Calculated properties

rhombohedral RbNdS$_2$ (R$\bar{3}$m, #166) (temperature: 300 K) was studied in r²SCAN+rVV10, where its lattice thermal conductivity within one 100 nm grain (a) equals 3.3 W/(m K), its lattice thermal conductivity within one 100 nm grain (b) equals 3.3 W/(m K) and its lattice thermal conductivity within one 100 nm grain (c) equals 1.7 W/(m K).
Within r²SCAN+rVV10, for its lowest face, Ca1 Li1 Ni2 P2 (P3̄m1, #164) is found to have a surface energy of 1.08 J/m² and a work function of 3.90 eV.
orthorhombic Ag$_2$ZnGa$_2$ (Cmc2$_1$, #36) was studied in r²SCAN, where its colour CIELAB (L*) equals 88, its colour CIELAB (a*) equals 1, its colour CIELAB (b*) equals -1 and its colour CIELAB (C*) equals 2.
LuNbO4 (Cmcm) was studied in SevenNet-0 (machine-learned potential), where its lowest optical phonon at the zone centre (negative if imaginary) equals 83.20 cm⁻¹.
Within r²SCAN with HSE06 band edges, a substitutional iron impurity at the gallium site (FeGa) in tetragonal SrGaAlS$_4$ (P4/nbm, #125) (optimal growth conditions for forming the defect) is found to have a formation energy with Fermi level in mid gap of 0.30 eV.
Within r²SCAN, triclinic Ba$_2$Sn$_8$Bi (P$\bar{1}$, #2) is found to have an electrons per atom (filled shells, Bi 6s) of 1.8, a band centre from the Fermi level (filled shells, Bi 6s) of -10.90 eV, an electrons per atom (filled shells, Bi 6p) of 3.3 and a band centre from the Fermi level (filled shells, Bi 6p) of -2.67 eV.
Within r²SCAN+rVV10, rhombohedral Ti$_5$Al$_2$C$_3$(0001) covered by tetragonal Sn(110) is found to have a work of separation of 3.16 J/m², a shortest distance across of 2.77 Å and a contact potential of -0.285 eV.
Within r²SCAN, tetragonal LaYAl (I4mm, #107) is found to have a width of hyperbolic range of 0.00 eV and a mean interband ε2 from 800 to 2500 nm of 44.
Within HSE06, monoclinic Na$_3$CeEr$_2$S$_6$ (C2/m, #12) (remark: 4f levels left out) is found to have a theoretical band gap of 3.0 eV.
monoclinic Sc$_2$TaC$_2$ (C2/c, #15) was studied in PBEsol, where its lowest optical phonon at the zone centre (negative if imaginary) equals 142.4 cm⁻¹.
Within r²SCAN, orthorhombic Sc$_3$Se (Cmcm, #63) is found to have a states at the Fermi level per eV per atom of its element (Sc 3d) of 0.81 and a states at the Fermi level per eV per atom of its element (Se 4p) of 0.031.
tetragonal Cs$_3$ReO$_4$ (I$\bar{4}$2m, #121) was studied in rev-vdW-DF2, where its density equals 5.71 g/cm³ and its energy above competing phases equals -20 meV/atom.
Within r²SCAN, tetragonal Pt$_5$TlP (P4/mmm, #123) is found to have a magnetic moment of 0.0 μB/atom.
rhombohedral Mn$_2$ScInO$_6$ (R3, #146) was studied in r²SCAN+U, where its electrons per atom (filled shells, In 5p) equals 0.7, its band centre from the valence band top (filled shells, In 5p) equals -4.85 eV, its electrons per atom (filled shells, O 2p) equals 5.0 and its band centre from the valence band top (filled shells, O 2p) equals -3.84 eV.
The (110) surface of PrNiSn2 (Cmcm) (no spin) was studied in r²SCAN, where its surface energy equals 0.9 J/m2.
rhombohedral BiCoSe$_2$ (R$\bar{3}$m, #166) was studied in r²SCAN, where its electrons per atom (filled shells, Bi 6s) equals 1.9, its band centre from the Fermi level (filled shells, Bi 6s) equals -10.94 eV, its electrons per atom (filled shells, Bi 6p) equals 2.8, its band centre from the Fermi level (filled shells, Bi 6p) equals -2.91 eV, its electrons per atom (filled shells, Co 3d) equals 7.7 and its band centre from the Fermi level (filled shells, Co 3d) equals -1.86 eV.